DFT-r2SCAN predicts that CuZnO2 [C2/m] has a volume of the unit cell of 79.84 Å³, a number of formula units Z of 2 and a volume per atom of 9.980 Å³.

rVV10 gives monoclinic Ge2SbTe3 [P21/m, no. 11] a volume of the unit cell (12 atoms) of 381.4 Å³ and a volume per atom of 31.78 Å³.

r²SCAN+rVV10 gives In2Sb2C4N2H16S7 [C2/c] a volume of the unit cell (132 atoms) of 1876 Å³.

PET-OMAD-S+D3(BJ) (machine-learned potential) predicts that monoclinic AlAs3GaIn [Cm, no. 8] has a volume of the unit cell of 284.8 Å³ and a number of atoms in the cell of 12.

r²SCAN+D3(BJ) gives trigonal As5BiSe6Te3 [P3m1, no. 156] a volume of the unit cell (15 atoms) of 380.7 Å³.

DFT-PBEsol gives tetragonal SrTiO3 [I4/mcm] a volume of the unit cell (Z = 4) of 236.1 Å³.

DFT-PBEsol gives hexagonal HfU2 [P6/mmm, no. 191] a volume of the unit cell (3 atoms) of 58.74 Å³.

EAM (force field) gives rhombohedral FeNi3PdZr [R3m, no. 160] a volume of the unit cell (hexagonal axes, 18 atoms) of 239.5 Å³.

MACE-MPA-0 (machine-learned potential) gives moganite (SiO2) [C2/c] a volume of the unit cell (Z = 12) of 495.2 Å³ and a volume per atom of 13.75 Å³.

PET-OMat-S (machine-learned potential) predicts that orthorhombic Au5CuNi6 [Pmm2, no. 25] has a volume of the unit cell (Z = 1) of 188.6 Å³ and a volume per atom of 15.72 Å³.

PBE+D3 gives trigonal In4SSe3 [P3m1, no. 156] a volume of the unit cell (8 atoms) of 234.3 Å³.

DFT-PBEsol gives MnP-type palladium monosilicide a volume of the unit cell of 116.3 Å³, a number of formula units Z of 4 and a volume per atom of 14.54 Å³.